DFT results

LiCuP₂N₄ (Pc) by r²SCAN → volume of the conventional unit cell (Z = 2) 151.5 Å³
WMoSe₄ (P6̄m2) by GFN1-xTB (tight binding) → volume of the conventional unit cell 116.1 Å³, number of atoms in the cell 6
BiMn7O12 (Cm) by PBE+U → volume of the conventional unit cell 438.0 Å³, number of atoms in the cell 40
CuAlGaSe4 (I-4) by PBEsol → volume of the conventional unit cell (Z = 2) 315.2 Å³